r2SCAN+rVV10 gives La2AsN (P2/c) a K/G of 1.79, a speed of longitudinal sound waves of 3.95 km/s, a transverse acoustic velocity of 2.23 km/s, an average speed of sound of 2.49 km/s, a Debye temperature (Θ_D) of 252 K and a minimum lattice thermal conductivity of 0.54 W/mK.

r²SCAN gives the Mg-Pt-Cu-Au compound MgPtCuAu (Pmmm) an elastic constant C44 of 95.3 GPa, an elastic constant C55 of 81.5 GPa and an elastic constant C66 of 70.4 GPa.

r2SCAN+rVV10 shifted to the HSE06 gap predicts that Tl4La3CeSe8 (thallium lanthanum cerium selenide) (R-3m) has a refractive index n (λ → ∞) of 2.50, an electronic dielectric constant of 6.25, a real part of the complex refractive index at 589 nm of 2.64, a long-wavelength birefringence of 0.006, a birefringence at a wavelength of 589 nm of 0.003 and an energy at which direct absorption first reaches 1 per micrometre of 3.74 eV.

r2SCAN+rVV10 predicts that TlAgPb2Cl6 (thallium silver lead chloride) (R3) has a computed electronic band gap of 3.53 eV.

r²SCAN gives AcMg2VN4 (actinium magnesium vanadium nitride) (Pmn2_1) an E_f of -1.23 eV atom⁻¹.

Stillinger-Weber (force field) gives zinc-blende mercury(II) sulfide a K_0 of 69 GPa. Experimentally, HgS (α (cinnabar), P3121) has a bulk modulus of 19.4 GPa (298 K).

an estimate of Ce³⁺'s light (r2SCAN+U ΔSCF and a learned potential's force constants, scaled to measurement) predicts that CaSiN2 (I-42d) has an estimated Ce³⁺ 5d→4f emission energy of 2.46 eV.

r²SCAN predicts that Ca2MgAl2 (Immm) has a Ca 3d contribution to N(E_F) in states per eV per Ca atom of 0.50 and an Al 3p contribution to N(E_F) in states per eV per Al atom of 0.49.

r²SCAN gives La2Pd9In (Cmmm) a size of the In NMR quadrupolar coupling C_Q of 300 MHz and a highest In NQR frequency of 46.7 MHz.

rVV10 gives ordered W0.25Mo0.75S1.5Te0.5 (P3m1) a computed electronic band gap of 0.28 eV.

r2SCAN+U+rVV10 gives Rb3HgMn2Cl9 (rubidium mercury manganese chloride) (P-3m1) an average volume per atom of 26.6 Å³/atom.

r2SCAN+SOC gives Sr5Bi3F (strontium bismuth fluoride) (I4/mcm) (remark: The undoped crystal's own electrons and holes change the coefficient by 10 μV/K or more up to 10¹⁸ per cm³ at 300 K, up to 10¹⁹ at 600 K and up to 10¹⁹ at 900 K, and the second set's often at heavier doping and lower temperature too. Those values hang on the gap, and on giving electrons and holes the same relaxation time. r2SCAN usually makes a gap too narrow. HSE06 gives these bands a gap of 0.01 eV) a Seebeck coefficient S_a of the undoped material at 300 K of 38 μV K⁻¹, a Seebeck coefficient S_a of the undoped material at 600 K of 73 μV K⁻¹, a Seebeck coefficient S_a of the undoped material at 900 K of 81 μV K⁻¹, an intrinsic c-axis thermopower at 300 K of -226 μV K⁻¹, an intrinsic c-axis thermopower at 600 K of -214 μV K⁻¹ and an intrinsic c-axis thermopower at 900 K of -213 μV K⁻¹.

r2SCAN+rVV10 predicts that WO3 (001) covered by trigonal La2O3 (01-11) has an interfacial work of separation of 0.38 J/m^2, a shortest nearest-neighbor distance across the interface of 2.47 Å and an interface dipole Δ of -1.51 eV.

an independent-particle absorption spectrum (r2SCAN+rVV10, shifted to HSE06's gap) gives Au2SiS3 (P-1) (gap: HSE06, wavelength: 589, thickness: 500) a computed absorption onset relative to the band gap of 0.16 eV, a real part of the complex refractive index at 589 nm of 2.47 and a birefringence at a wavelength of 589 nm of 0.142.

r²SCAN predicts that the Ti-Rh-Pd compound Ti6RhPd (Cmmm) has an E_f of -0.35 eV atom⁻¹.

r2SCAN+rVV10 predicts that Fm-3m AgCl(100) on Fd-3m Ge(100), fit 4 has an interfacial work of separation of 0.915 J/m^2, a shortest nearest-neighbor distance across the interface of 2.31 Å and an interface dipole Δ of 0.466 eV.